Computed values

ordered Sr0.5Ca0.5Te (space group R-3m); r2SCAN+rVV10; first-order pressure coefficient of the electronic gap -68.0 meV/GPa; computed change in band gap per unit volumetric strain 2.66 eV; computed direct band gap deformation potential ∂Eg,dir/∂ln V 1.62 eV; incompressibility K 39.1 GPa
LiLa2HO3 (space group Immm); r2SCAN meta-GGA; first-order pressure coefficient of the electronic gap 0.2 meV/GPa; computed change in band gap per unit volumetric strain -0.03 eV; computed direct band gap deformation potential ∂Eg,dir/∂ln V -0.91 eV; incompressibility K 132 GPa
C20H13ClS (space group P-1); r2SCAN+rVV10; first-order pressure coefficient of the electronic gap -104 meV/GPa; computed change in band gap per unit volumetric strain 1.12 eV; computed direct band gap deformation potential ∂Eg,dir/∂ln V 1.24 eV; incompressibility K 10.9 GPa
BaAc2BeS5 (space group I4/mcm); r2SCAN meta-GGA; first-order pressure coefficient of the electronic gap -29.5 meV/GPa; computed change in band gap per unit volumetric strain 1.88 eV; computed direct band gap deformation potential ∂Eg,dir/∂ln V 1.54 eV; incompressibility K 63.8 GPa